Calculations on Zn4SeS3 (R3m) with r²SCAN shifted to the HSE06 gap yield a theoretical optical absorption onset relative to E_g of 0.12 eV, an absorption threshold for vertical transitions at α = 10 μm⁻¹ of 4.32 eV, an optical absorption coefficient for vertical transitions at a wavelength of 589 nm of 0.00 per μm and an ideal PCE at 0.5 μm absorber thickness (direct transitions only) of 6.2 %.
With r²SCAN shifted to the HSE06 gap, we obtain for BaF3 (P21/m) a theoretical optical absorption onset relative to E_g of 0.08 eV, an absorption threshold for vertical transitions at α = 10 μm⁻¹ of 3.53 eV, an optical absorption coefficient for vertical transitions at a wavelength of 589 nm of 0.00 per μm and an ideal PCE at 0.5 μm absorber thickness (direct transitions only) of 1.5 %.